Crystal, Space group, Case, Functional, Remark, Result
PdAu6Sn, Amm2, -, r²SCAN, -, ρ × λ (worst axis) 15.4 ×10⁻¹⁶ Ω m²
Ba3La2(CO3)5F2, C2/m, -, r²SCAN, -, F_vib(50 K) 92 meV atom⁻¹; F_vib(100 K) 90 meV atom⁻¹; F_vib(200 K) 78 meV atom⁻¹; F_vib(298 K) 59 meV atom⁻¹; F_vib(600 K) -30 meV atom⁻¹; F_vib(1000 K) -199 meV atom⁻¹
In3AsTe3, Cm, electrons in the conduction band, r2SCAN + spin-orbit coupling, "The undoped crystal's own electrons and holes change the coefficient by 10 μV/K or more up to 10¹⁸ per cm³ at 300 K, up to 10¹⁹ at 600 K and up to 10¹⁹ at 900 K, and the second set's often at heavier doping and lower temperature too. Those values hang on the gap, and on giving electrons and holes the same relaxation time. r2SCAN usually makes a gap too narrow. HSE06 gives these bands a gap of 0.37 eV", thermoelectric power (TEP) at 600 K with doping of 1e+18 per cubic centimetre -86 μV K⁻¹; thermoelectric power (TEP) at 600 K with doping of 1e+19 per cubic centimetre -108 μV K⁻¹; thermoelectric power (TEP) at 600 K with doping of 1e+20 per cubic centimetre -65 μV K⁻¹
Bi2WO4(TeO3)2, C2/c, "F_O, site 8f at 0.22 -0.0 0.45", r2SCAN+rVV10 with HSE06 band edges, -, "E_ZPL (hole capture, initial charge -1) 2.40 eV; relaxation energy for hole capture in charge state -1 0.98 eV; PL peak position for radiative hole capture by the -1 charge state 1.42 eV; emission linewidth at room temperature for hole capture by the -1 charge state 0.59 eV"
(H3O)2GeF6·2H2O, P21/c, -, r2SCAN+rVV10, -, E_f -1.6 eV atom⁻¹
Co3FeSe4, Cm, -, r2SCAN+U and HSE06, -, static dielectric constant 9
Cr2Ni6Pd, C2/m, -, r²SCAN, -, electron occupation of the 3d subshell per chromium atom 5.1; occupied Cr 3d band centre relative to EF -2.23 eV; electron occupation of the 3d subshell per nickel atom 8.8; occupied Ni 3d band centre relative to EF -1.92 eV; electron occupation of the 4d subshell per palladium atom 9.3; occupied Pd 4d band centre relative to EF -3.82 eV
Mg2Pd5Al, Pbam, -, r²SCAN, -, Im ε_inter at ħω = 3 eV 9.2; Im ε_inter at ħω = 5 eV 5.4
rock-salt SrS, Fm-3m, p-type conduction, r2SCAN + spin-orbit coupling, -, largest ratio of power factor to scattering time at room temperature 11 ×10¹⁰ W/(m K² s); largest ratio of power factor to scattering time at 600 K 37 ×10¹⁰ W/(m K² s); largest ratio of power factor to scattering time at 900 K 69 ×10¹⁰ W/(m K² s)
Tl2SrF8, C2/m, -, r²SCAN, -, electron occupation of the 6s subshell per thallium atom 0.6; DOS-weighted average of E − E_VBM over occupied Tl 6s states -4.51 eV; electron occupation of the 6p subshell per thallium atom 0.5; DOS-weighted average of E − E_VBM over occupied Tl 6p states -2.48 eV; electron occupation of the 2p subshell per fluorine atom 5.6; DOS-weighted average of E − E_VBM over occupied F 2p states -1.38 eV
TiTaAl, Pnma, -, r²SCAN, -, average net Bader charge per Ti atom 1.03 e; average net Bader charge per Ta atom -0.78 e; average net Bader charge per Al atom -0.25 e
MgScVS4, Imma, -, r²SCAN, -, average net Bader charge per Mg atom 1.68 e; average net Bader charge per Sc atom 1.89 e; average net Bader charge per V atom 1.59 e; average net Bader charge per S atom -1.29 e
Ca2HfPt7P3, I-4m2, -, r²SCAN, -, average imaginary part of the interband relative permittivity (800–2500 nm) 28
Li2IrIn, F-43m, -, HSE06, -, calculated band gap 0.0 eV
Hf2Pd2AlSb, I-42d, -, r²SCAN, -, static dielectric constant 22
CsLaZn2Br8, R-3, -, r2SCAN+rVV10 shifted to the HSE06 gap, -, direct absorption edge (α = 1 μm⁻¹) 4.43 eV; calculated blueshift of the absorption onset from the bandgap 0.17 eV; direct absorption edge (α = 10 μm⁻¹) 5.25 eV; optical absorption coefficient for vertical transitions at a wavelength of 589 nm 0.00 per μm; ideal solar cell efficiency for a 0.5 μm thick absorber with direct absorption only 0.0 %